First-principles data

LaSnBi(131) surface (Cmcm) by r2SCAN+rVV10 -> γ<sub>surf</sub> 0.90 J/m2
Ta<sub>2</sub>CrB<sub>2</sub>(110) surface (P4/mbm), spin-paired calculation by r2SCAN -> γ<sub>surf</sub> 3.95 J/m2
PtNi2CuAl2 (P4mm), (110) surface, 6.2 Å film by WC (remark: doubtful: it includes the strain energy of another functional's geometry) -> γ<sub>surf</sub> 1.87 J/m2
CaPt<sub>3</sub>Ti<sub>4</sub>O<sub>12</sub>(301) surface (Im-3) by r2SCAN -> γ<sub>surf</sub> 1.10 J/m2
hcp Fe(0001) surface (P6<sub>3</sub>/mmc), top layer Fe, then Fe by r2SCAN -> γ<sub>surf</sub> 2.32 J/m2 [expt.: Fe (bcc, Im-3m): mean surface energy 2.1 J/m²]
BaZnGeSe<sub>4</sub>(010) surface (Ama2), top layer half a plane of Ba, then Se by r2SCAN+rVV10 -> γ<sub>surf</sub> 0.53 J/m2
K<sub>2</sub>PbSnBr<sub>2</sub>Cl<sub>4</sub>(011) surface (P2<sub>1</sub>/c) by r2SCAN+rVV10 (remark: perhaps lowered by a distortion) -> γ<sub>surf</sub> 0.25 J/m2
Ba<sub>2</sub>CaUO<sub>6</sub>(010) surface (P2<sub>1</sub>/c), 12.2 Å thick film by r2SCAN -> γ<sub>surf</sub> 1.15 J/m2
Pb<sub>2</sub>Se<sub>3</sub>(10-11) surface (P-3m1) by r2SCAN+rVV10 (remark: perhaps lowered by a distortion) -> γ<sub>surf</sub> 0.33 J/m2
In2Sn (C2/m), (31-1) surface by r2SCAN+rVV10 (remark: perhaps lowered by a distortion) -> γ<sub>surf</sub> 0.47 J/m2
ZrGe<sub>2</sub>O<sub>6</sub>(11-20) surface (P-31m), 9.8 Å thick film by HSEsol (remark: doubtful: it includes the strain energy of another functional's geometry) -> γ<sub>surf</sub> 1.43 J/m2
ordered In<sub>1.5</sub>Ga<sub>0.5</sub>O<sub>3</sub>(11-20) surface (R-3), top layer In, then O by r2SCAN -> γ<sub>surf</sub> 1.72 J/m2
Al<sub>6</sub>PAs<sub>5</sub>(100) surface (C2), 6.0 Å thick film by r2SCAN -> γ<sub>surf</sub> 0.92 J/m2
hexagonal antiperovskite Ba3SbN (P63/mmc), (10-10) surface by r2SCAN+rVV10 -> γ<sub>surf</sub> 0.56 J/m2
chalcopyrite CuInSe2 (I-42d), (110) surface by r2SCAN+rVV10 -> γ<sub>surf</sub> 0.54 J/m2
alpha-quartz SiO2 (P3221), (0001) surface, ending in O over Si by r2SCAN -> γ<sub>surf</sub> 2.57 J/m2 [expt.: SiO2 (quartz, P3121): mean surface energy 0.78 J/m² (powder)]